First-principles data

At the PBEsol+DMFT level, TiCoCu (Cmcm) shows a γel of 3.780 mJ/(mol K²).

At the DFT-r2SCAN level, Ca5Ni2Sb (I4/mcm) shows an energy above the ground-state hull of 53 meV/atom, a cohesive energy per atom of 3.19 eV atom⁻¹, a DOS(EF) of 0.51 per eV per atom, a band value of the electronic specific heat coefficient of 9.52 mJ/(mol K²), a density of 3.38 g/cm3 and a heat of formation with spin-orbit effects included of -0.410 eV atom⁻¹.